Computed values

Compound	Symmetry	System	Method	Remark	Result	experiment
Ti/HfO$_{2}$ stack	-	-	r2SCAN with HSE06 band edges	a learned potential made the glass; doubtful	φ$_{Bp}$ 4.33 eV	-
Sr$_{2}$PdAl$_{6}$	#164	-	r2SCAN meta-GGA	metallic, and in good metals electrons carry most of the heat	K/G 2.44; longitudinal wave speed c$_{L}$ 4.95 km/s; transverse sound velocity 2.55 km/s; mean sound speed 2.85 km/s; Debye temperature (Θ$_{D}$) 307 K; theoretical minimum κ$_{L}$ 0.73 W m-1 K-1	-
Tl$_{3}$Cu$_{3}$Ta$_{2}$S$_{8}$	#5	-	r2SCAN+rVV10	-	enthalpy of formation -0.8 eV per atom	-
Cs$_{8}$Mg$_{32}$Sb$_{3}$As$_{21}$	#99	-	HSE06 hybrid DFT	-	bandgap calculated with spin–orbit coupling (SOC) 1.70 eV	-
amorphous Mg$_{0.5}$Si$_{0.5}$O$_{1.5}$	-	-	r2SCAN meta-GGA	a learned potential made the glass	dielectric constant κ (static) 6.893	-
Ti$_{6}$SnN$_{3}$	#63	compare: mixture	DFT (PBEsol)	-	electronic band gap from the PBE functional revised for solids (PBEsol) 0.00 eV	-
Sr$_{2}$PtAg	#11	-	r2SCAN meta-GGA	-	hyperbolic window width 0.00 eV; mean interband ε″ (800–2500 nm) 14	-
rutile titanium dioxide	#136	fluorine-fluorine pair (FO–FO)	HSE06 hybrid DFT	sensitive to the host's soft mode	transition level (2+/0) above E$_{v}$ 3.13 eV; transition level (2+/0) below E$_{c}$ 0.26 eV	-
Ca$_{4}$PdGa$_{3}$	#25	-	r2SCAN meta-GGA	-	modulus of rigidity (G) 20.7 GPa; elastic modulus 53.2 GPa; Poisson's ratio σ 0.28; crystallographic density D$_{x}$ 3.86 g/cm3; bulk modulus 39.7 GPa; elastic anisotropy index Aᵁ 1.4	-
1T-titanium disulfide	#164	-	HSE06+D3(BJ)	-	calculated widest band gap in the vicinity of the Fermi level 0.429 eV; calculated HOMO-LUMO gap 0.429 eV	band gap 0.2 eV (approximate, degenerate semiconductor)
Ca$_{2}$ZnGa$_{2}$	#12	-	r2SCAN meta-GGA	-	C$_{11}$ 78.9 GPa; C$_{12}$ 35.9 GPa; C$_{13}$ 28.3 GPa; C$_{22}$ 84.7 GPa; C$_{23}$ 30.4 GPa; C$_{33}$ 86.1 GPa	-
ScAu contact to GaSb (001)	-	-	r2SCAN meta-GGA	-	specific interface energy γ$_{i}$ 0.22 J/m2	-
chalcostibite-type copper antimony diselenide	-	selenium vacancy (VSe), 4c position, (x, y, z) = (0.12, 0.25, 0.32)	HSE06 hybrid DFT	further charges may be stable	transition level (2+/0) above E$_{v}$ 0.48 eV; transition level (2+/0) below E$_{c}$ 0.73 eV	-
YRh$_{2}$Cu$_{3}$	#191	-	r2SCAN meta-GGA	-	EFG tensor eigenvalue V$_{zz}$ for Y 10.5 ×10²¹ V/m²; asymmetry parameter of the electric field gradient at Y 0.00; EFG tensor eigenvalue V$_{zz}$ for Rh -6.47 ×10²¹ V/m²; asymmetry parameter of the electric field gradient at Rh 0.00; EFG tensor eigenvalue V$_{zz}$ for Cu 4.47 ×10²¹ V/m²; asymmetry parameter of the electric field gradient at Cu 0.24	-
TaAs (tantalum arsenide)	#109	XPS Ta 4f signal, reference: tantalum, in space group 229	r2SCAN meta-GGA	-	BE relative to E$_{F}$ 23.17 eV; ΔBE 1.57 eV; initial-state core-level shift 1.55 eV; final-state contribution to the CLS 0.02 eV	-
VWSe$_{2}$S$_{2}$	#187	-	r2SCAN+U+rVV10 and HSE06	signs depend on the cell's orientation	piezoelectric modulus e$_{22}$ -0.16 C/m2	-
SrCu(OH)$_{4}$·H$_{2}$O	#13	-	r2SCAN+U	-	spontaneous magnetization 0.093 T	-
Hf$_{2}$N$_{2}$Te	#164	-	r2SCAN meta-GGA	-	crystallographic density D$_{x}$ 10.41 g/cm3; energy relative to competing phases 13 meV per atom; cohesive energy E$_{c}$ 6.54 eV per atom; N(E$_{F}$) 0.10 per eV per atom	-
Mg$_{3}$Sr$_{3}$As$_{4}$P$_{2}$	#189	-	MACE-MPA-0 (machine-learned potential)	-	softest optical mode frequency at q = 0 (negative if unstable) 71.86 cm-1	-
Ba$_{2}$AlGe$_{3}$	#69	-	r2SCAN meta-GGA	-	R at λ = 450 nm 39 %; R at λ = 550 nm 43 %; R at λ = 633 nm 34 %; R at λ = 650 nm 33 %	-
TaOsTe$_{4}$	#31	-	r2SCAN+rVV10	-	density of states at the Fermi level with spin-orbit coupling 0.38 per eV per atom	-
CaBi(BF4)F6	P21/c	-	r2SCAN shifted to the HSE06 gap	-	n$_{∞}$ 1.47; ε$_{inf}$ 2.17; n(589 nm) 1.49; zero-frequency electronic birefringence Δn(0) 0.020; Δn(589 nm) 0.023; Abbe's number 49	-
In$_{3}$GaTe$_{3}$Se	#8	+1.5% strain applied along the [010] axis	DFT-LDA	-	DOS near E$_{F}$ (about ±0.2 eV) 0.416 states/eV per atom	-
Ti$_{2}$Ru$_{3}$IrAl$_{2}$	#123	molybdenum on the ruthenium site (MoRu) (next to 4 Al and 4 Ti), 1 out of 12	r2SCAN meta-GGA	-	cell length a 3.035 Å; cell parameter along the c axis 12.14 Å; average distance from the dopant site to its 8 nearest neighbors 2.638 Å; ΔV/V (per-atom volumes) 0.721 %	-